{"formula": "Sr2CaPt4Sb3", "sg": "P-4m2, No. 115", "xc": "r2SCAN", "states at Fermi level with spin-orbit coupling [per eV per atom]": 0.45}
{"formula": "RbI2Br4", "sg": "Fddd", "xc": "r2SCAN+rVV10", "states at the Fermi level [per eV per atom]": 0.48}
{"formula": "K2Mg2AsP", "sg": "P4mm, No. 99", "case": "cobalt on the magnesium site, in the growth that favours it most", "xc": "r2SCAN+rVV10 with HSE06 band edges", "formation energy with Fermi level at valence band top (charge +3) [eV]": 1.48, "formation energy with Fermi level at valence band top (charge +2) [eV]": 0.97, "formation energy with Fermi level at valence band top (charge +1) [eV]": 0.80, "formation energy with Fermi level at valence band top (charge 0) [eV]": 1.11, "formation energy with Fermi level at valence band top (charge -1) [eV]": 2.82}
{"formula": "C2H10N2O12S4Zn3", "sg": "C2/c, No. 15", "xc": "r2SCAN+rVV10", "elastic constant (C46) [GPa]": -0.5}
{"formula": "Fe9C", "sg": "P63mc, No. 186", "xc": "r2SCAN with spin-orbit coupling, self-consistent", "self-consistent anisotropy constant K in r2SCAN [MJ/m³]": 0.98, "self-consistent anisotropy energy per magnetic atom in r2SCAN [meV]": 0.077}
{"formula": "half-Heusler HfCoSb", "case": "cobalt vacancy", "xc": "r2SCAN with HSE06 band edges", "transition level above valence band (+1/0) [eV]": 1.44, "transition level below conduction band (+1/0) [eV]": 0.03}
{"formula": "CaGeN", "sg": "P4/nmm, No. 129", "xc": "SCAN", "density of states within about 0.2 eV of the Fermi level [states/eV per atom]": 0.164}
{"formula": "SrRh4Bi12", "sg": "Im-3, No. 204", "xc": "r2SCAN+rVV10", "elastic constant (C11) [GPa]": 153, "elastic constant (C12) [GPa]": 44.5, "elastic constant (C44) [GPa]": 27.6}
{"formula": "Y3Ir2", "sg": "R-3", "xc": "r2SCAN", "mean Bader charge (Y) [e]": 1.57, "mean Bader charge (Ir) [e]": -2.35}
{"formula": "Hf2Co3Ga", "sg": "P63/mmc, No. 194", "xc": "r2SCAN", "mean interband ε2 from 800 to 2500 nm": 52}
{"formula": "Ca8N4S", "sg": "F-43m, No. 216", "xc": "r2SCAN", "rms displacement along one axis at 0 K (Ca) [Å]": 0.051, "rms displacement along one axis at 0 K (N) [Å]": 0.064, "rms displacement along one axis at 0 K (S) [Å]": 0.058}
{"formula": "Ta4GeC2P", "sg": "P-6m2, No. 187", "xc": "r2SCAN", "field gradient Vzz (Ge) [×10²¹ V/m²]": -9.20, "field gradient's asymmetry (Ge)": 0.00, "quadrupole coupling size (Ge) [MHz]": 43.6, "highest NQR line (Ge) [MHz]": 7.26, "field gradient Vzz (C) [×10²¹ V/m²]": 0.16, "field gradient's asymmetry (C)": 0.00}